DFT results

r²SCAN gives Sr2ScO3Cl (P4/nmm) (remark: has imaginary modes) a most imaginary phonon frequency of -61 cm-1, a highest phonon frequency of 719 cm-1 and a highest longitudinal phonon frequency at gamma of 716 cm-1. GGA-PBEsol predicts that Rb2PdH6 (Fm-3m) (-1% biaxial strain in the (001) plane) has a volume of 16.6 Å³/atom. r2SCAN+rVV10 with HSE06 band edges gives an antifluorite Ir2P (110)/orthorhombic Ag2GeO3 (001) stack (remark: this method failed a lab check: a barrier's change between two metals on one substrate) an electron barrier of 0.30 eV and a hole barrier of 0.94 eV. HSE gives TlKF2 (R-3m) a volume of 21.0 Å³/atom. r²SCAN predicts that Sr2Pd6InP (Pmmn) has a resistivity times mean free path along worst axis of 30.6 ×10⁻¹⁶ Ω m². r2SCAN+rVV10 and r2SCAN gives Ba2Bi2O2Se3 (C2/m) a strongest infrared line of 504 cm-1, a strongest infrared line's intensity of 1619 km/mol, a total infrared intensity of 5306 km/mol and a highest polar longitudinal frequency of 569 cm-1. r²SCAN gives Ti3Rh4In (R-3m) a unscreened plasma energy of free electrons of 3.25 eV, a least unscreened plasma energy over polarisations of 3.01 eV, a lowest plasmon of 12.20 eV, a sunlight absorbed by an opaque piece of 47 %, a daylight through a 10 nm film of 25 % and a width of hyperbolic range of 0.00 eV. PET-MAD-S 1.6 (machine-learned potential) gives LiRbKAs (F-43m) (remark: without LO-TO splitting) a highest zone-center phonon of 146 cm-1. r²SCAN gives Na4PbF6 (Cmcm) a mean Bader basin volume (Na) of 7.9 Å³, a mean Bader basin volume (Pb) of 20.0 Å³ and a mean Bader basin volume (F) of 16.1 Å³. r2SCAN+rVV10 gives a hexagonal MoC (10-10)/tetragonal BaTiO3 (100) junction a shortest distance across of 2.09 Å and an interface dipole of 0.0424 eV. r2SCAN+rVV10 gives Cs3La3ZrSe8 (R-3m) a quadrupole coupling size (La) of 33.4 MHz, a highest NQR line (La) of 7.17 MHz, a field gradient Vzz (Zr) of 0.56 ×10²¹ V/m², a field gradient's asymmetry (Zr) of 0.00, a quadrupole coupling size (Zr) of 2.38 MHz and a highest NQR line (Zr) of 0.714 MHz. r²SCAN predicts that MgScCrS4 (Imma) has a free path beyond which half of the heat is carried at 300 K by the Boltzmann equation in r2SCAN of 135.3 nm and a share of the heat-carrying phonons' scattering that is by four-phonon collisions at 300 K by the Boltzmann equation in r2SCAN of 5.6 %. HSE06+D3(BJ) gives NbOI3 (C2) a calculated smallest direct gap of 1.604 eV. r²SCAN predicts that SrLaZnRuO6 (Pc) has a density of 6.56 g/cm³, an energy above competing phases of -12 meV/atom and a cohesive energy of 5.44 eV/atom. r²SCAN gives CaCoIrGe2 (I-4m2) an elastic constant (C11) of 205 GPa, an elastic constant (C12) of 63.5 GPa, an elastic constant (C13) of 65.3 GPa, an elastic constant (C33) of 172 GPa, an elastic constant (C44) of 65.7 GPa and an elastic constant (C66) of 81.9 GPa. r²SCAN gives Sr4AlIrO8 (P21/c) an electrons per atom (filled shells, Al 3p) of 0.7, a band centre from the Fermi level (filled shells, Al 3p) of -3.45 eV, an electrons per atom (filled shells, Ir 5d) of 6.4, a band centre from the Fermi level (filled shells, Ir 5d) of -4.59 eV, an electrons per atom (filled shells, O 2p) of 5.2 and a band centre from the Fermi level (filled shells, O 2p) of -3.01 eV.